DFT (r2SCAN) predicts that the 193Ir Mössbauer spectrum of IrPd2Zn4 [I4/mmm] has a chemical isomer shift of Ir relative to iridium metal of -0.64 mm/s. r²SCAN+rVV10 predicts that F-43m TmNiSb (110)/Pn-3m Cu2O (110) has a shortest interfacial contact distance of 2.16 Å. r²SCAN+U predicts that CuCoO3 [R-3] has an elastic shear modulus of 122 GPa, a Young's modulus of 310 GPa, a Poisson's ratio σ of 0.27, a volumetric mass density of 6.31 g cm⁻³, a hydrostatic bulk modulus of 227 GPa and a universal elastic anisotropy index of 0.09. LAK predicts that Ir1 Ni1 Ti1 Zn1 [I-4m2, #119] has a D(E) averaged from about 0.2 eV below to about 0.2 eV above E_F of 0.345 states/eV per atom and a mean Fermi speed of 5.584 10⁵ m/s. r²SCAN with HSE06 band edges gives a F-on-S substitution in Ag5 Ba2 La1 S6 [C2/m, #12] (Wyckoff site 4i, x = 0.41, y = 0, z = 0.26) a 0–0 transition energy for electron capture starting from charge state 0 of 1.18 eV, a relaxation energy E_rel (electron capture, initial charge 0) of 0.45 eV, a mean phonon energy ħω for electron capture at q = 0 of 21 meV, a lower bound on the Huang–Rhys factor S for electron capture in charge state 0 of 21.5, a classical barrier for nonradiative electron capture in the 0 charge state of 0.29 eV and a vertical emission energy for radiative electron capture by the 0 state of 0.73 eV. DFT (r2SCAN) gives a self-trapped electron polaron in rutile zinc(II) fluoride [P42/mnm, #136] (remark: no self-trapped carrier was found) a trapping energy E_trap of 0.00 eV. RPBE gives Ga4 Tm1 Zr1 [Imm2, #44] a RPBE ΔE_ads(*N) of -0.98 eV. HLE17 predicts that HgBr [I4/mmm] (on the lattice of HgCl) has an orientationally averaged effective hole mass (harmonic average) of 1.014 m_e. DFT-PBEsol predicts that Br1 Cs3 F2 [P-3m1, #164] (-3% equibiaxial strain in (10-10)) has a static dielectric constant κ of 8.6. DFT (r2SCAN) gives Al1 As2 Na3 [Ibam, #72] a 1D u_rms(Na) at 0 K of 0.079 Å, a 1D u_rms(Al) at 0 K of 0.054 Å and a 1D u_rms(As) at 0 K of 0.047 Å. r²SCAN+rVV10 gives B2 F2 O3 Sn1 [P31m, #157] a V/N of 10.2 Å³/atom. DFT (r2SCAN) gives Pr3Si2S8I [C2/c] a wavenumber ν̃ of the most intense IR line of 550 cm^-1, an intensity of the strongest infrared line of 795 km/mol, a total integrated IR intensity of 5834 km/mol and a highest infrared-active longitudinal optical mode frequency of 578 cm^-1. DFT (r2SCAN) gives F7 Sr2 Y1 [Cm, #8] a ΔE_f of -4.36 eV/atom. DFT (r2SCAN) gives Ag1 Ca1 Mg1 Sn2 [I-4m2, #119] a density of states at the Fermi level of 0.21 per eV per atom. SevenNet-l3i5 (machine-learned potential) gives Cr4 Nb1 V1 [F-43m, #216] ((1,1) superlattice) a Debye temperature from elastic constants of 346.5 K. DFT (r2SCAN) gives an isolated Ba solute atom in A15 wolfram (remark: it replaces W) a heat of solution ΔH_sol from the pure element of 8.14 eV and a solute misfit volume of 9.3 Å³ per solute atom.